Crystal	Symmetry	Case	Theory	Result
Tl2SbI5	C2/m	121Sb Mössbauer spectrum	r2SCAN+rVV10	chemical isomer shift of antimony with respect to InSb -7.59 mm/s; Sb quadrupole coupling constant -2.31 mm/s; electric field gradient (EFG) V_zz at antimony nuclei 5.27 ×10²¹ V/m²; asymmetry parameter of the electric field gradient at Sb 0.11
orthorhombic Sr2SnSbS5	Cmc21	121Sb Mössbauer resonance	r2SCAN+rVV10	chemical isomer shift of antimony with respect to InSb -7.19 mm/s; Sb quadrupole coupling constant -7.57 mm/s; electric field gradient (EFG) V_zz at antimony nuclei 17.3 ×10²¹ V/m²; asymmetry parameter of the electric field gradient at Sb 0.55
monoclinic La6GeSb2S3	C2/m	121Sb Mössbauer resonance	r2SCAN+rVV10	chemical isomer shift of antimony with respect to InSb 1.12 mm/s; Sb quadrupole coupling constant -0.90 mm/s; electric field gradient (EFG) V_zz at antimony nuclei 2.04 ×10²¹ V/m²; asymmetry parameter of the electric field gradient at Sb 0.67
NbSbO4	Pnna	121Sb Mössbauer spectrum	r2SCAN	chemical isomer shift of antimony with respect to InSb -5.43 mm/s; Sb quadrupole coupling constant 14.82 mm/s; electric field gradient (EFG) V_zz at antimony nuclei -33.8 ×10²¹ V/m²; asymmetry parameter of the electric field gradient at Sb 0.39
monoclinic CaCuSbTe3	P21/m	121Sb Mössbauer resonance	r2SCAN+rVV10	chemical isomer shift of antimony with respect to InSb -6.98 mm/s; Sb quadrupole coupling constant 2.83 mm/s; electric field gradient (EFG) V_zz at antimony nuclei -6.46 ×10²¹ V/m²; asymmetry parameter of the electric field gradient at Sb 0.64
orthorhombic La3SbN2	Pmmn	121Sb Mössbauer resonance	r2SCAN	chemical isomer shift of antimony with respect to InSb 1.19 mm/s; Sb quadrupole coupling constant 2.08 mm/s; electric field gradient (EFG) V_zz at antimony nuclei -4.75 ×10²¹ V/m²; asymmetry parameter of the electric field gradient at Sb 0.45
La5Ru2Sb	I4/mcm	121Sb Mössbauer spectrum	r2SCAN	chemical isomer shift of antimony with respect to InSb 1.36 mm/s; Sb quadrupole coupling constant 0.40 mm/s; electric field gradient (EFG) V_zz at antimony nuclei -0.92 ×10²¹ V/m²; asymmetry parameter of the electric field gradient at Sb 0.00
LaRhSbO	P4/nmm	121Sb Mössbauer spectrum	r2SCAN	chemical isomer shift of antimony with respect to InSb 1.13 mm/s; Sb quadrupole coupling constant 2.88 mm/s; electric field gradient (EFG) V_zz at antimony nuclei -6.56 ×10²¹ V/m²; asymmetry parameter of the electric field gradient at Sb 0.00
monoclinic SnSbSe2Br	P21/m	121Sb Mössbauer resonance	r2SCAN+rVV10	chemical isomer shift of antimony with respect to InSb -6.27 mm/s; Sb quadrupole coupling constant 9.89 mm/s; electric field gradient (EFG) V_zz at antimony nuclei -22.5 ×10²¹ V/m²; asymmetry parameter of the electric field gradient at Sb 0.08
orthorhombic TiV2Sb	Ama2	121Sb Mössbauer resonance	r2SCAN	chemical isomer shift of antimony with respect to InSb 3.32 mm/s; Sb quadrupole coupling constant -1.13 mm/s; electric field gradient (EFG) V_zz at antimony nuclei 2.57 ×10²¹ V/m²; asymmetry parameter of the electric field gradient at Sb 0.58
Cu4SnSb	F-43m	121Sb Mössbauer spectrum	r2SCAN	chemical isomer shift of antimony with respect to InSb -3.56 mm/s; Sb quadrupole coupling constant 0.00 mm/s
monoclinic Ba6BiSb2Br3	C2/m	121Sb Mössbauer resonance	r2SCAN+rVV10	chemical isomer shift of antimony with respect to InSb 1.16 mm/s; Sb quadrupole coupling constant -2.51 mm/s; electric field gradient (EFG) V_zz at antimony nuclei 5.73 ×10²¹ V/m²; asymmetry parameter of the electric field gradient at Sb 0.02